First-principles data

Formula  Symmetry  Theory  Remark  Theoretical onset above band gap [eV]  Onset of direct absorption at 10 per μm [eV]  Direct absorption at 589 nm [per μm]  Efficiency of an ideal solar cell 0.5 μm thick by direct absorption [%]
Hg$_2$SeBrCl  C2/m, no. 12  r2SCAN+rVV10 shifted to the HSE06 gap  -  0.25  2.99  0.00  10.4
AgSr$_2$BaCl$_8$  P$\bar{1}$, no. 2  r2SCAN+rVV10 shifted to the HSE06 gap  -  0.02  2.33  0.00  15.1
ZnCoO$_5$P  P$\bar{1}$, no. 2  r2SCAN+U shifted to the HSE06 gap  -  0.10  2.90  0.00  7.6
VLa$_7$O$_7$Se$_5$  Cmcm, no. 63  r2SCAN shifted to the HSE06 gap  -  0.17  4.47  0.00  6.9
Cs$_4$OBr$_2$  I4/mmm, no. 139  r2SCAN+rVV10 shifted to the HSE06 gap  -  1.80  5.98  0.050  4.1
ErNdK$_2$Se$_4$  P2/m, no. 10  r2SCAN+rVV10 shifted to the HSE06 gap  4f levels left out  0.62  3.45  0.00  3.1
RhCu$_2$Ac$_3$O$_9$  C2/m, no. 12  r2SCAN shifted to the HSE06 gap  -  0.03  1.28  61  32.2
VZnMg$_6$O$_8$  P4/mmm, no. 123  r2SCAN+U shifted to the HSE06 gap  -  2.61  5.24  0.00  1.3
RuAmMgSrO$_6$  Pc, no. 7  r2SCAN shifted to the HSE06 gap  -  0.01  1.87  26  30.3
NpTaO6  C2/m  r2SCAN shifted to the HSE06 gap  -  0.74  3.38  0.00  2.9
In$_2$Ag$_2$Se$_3$S  C2, no. 5  r2SCAN+rVV10 shifted to the HSE06 gap  -  0.11  2.53  7.0  30.2
EuMnOSe  Cmc21  r2SCAN shifted to the HSE06 gap  -  0.01  1.95  20  25.4